Computed values

r²SCAN gives ZnCN2 [R-3m] an electron band mass of 0.67 mₑ.
r²SCAN gives CaBiVO5 [P21/c] an electron band mass of 7.60 mₑ.
r²SCAN gives Ag2Zr(BO3)2 [C2/m] an electron band mass of 0.45 mₑ.
PBEsol predicts that ScGaAl2N4 [P3m1] has an electron band mass of 0.94 mₑ.
r2SCAN+U gives hexagonal Rb2MnF6 an electron band mass of 14.00 mₑ.
r2SCAN+rVV10 predicts that PmSeCl [P21/m] has an electron band mass of 1.20 mₑ.
r2SCAN+rVV10 predicts that C14H19BO4 [P21] has an electron band mass of 6.30 mₑ.
r2SCAN+rVV10 gives TaWTeSe3 [Pm] an electron band mass of 0.84 mₑ.
HSE06 predicts that Ba2BiTaO6 [R-3] (applied [1-100]–[0001] shear of +3.6%) has an electron band mass of 0.48 mₑ.
r²SCAN gives Ba2MgBi2 [Cmc21] an electron band mass of 0.13 mₑ.
r2SCAN+rVV10 predicts that CsBiSnBr6 [P312] has an electron band mass of 0.86 mₑ.
r²SCAN gives NaPtNpO6 [P-31c] an electron band mass of 47.00 mₑ.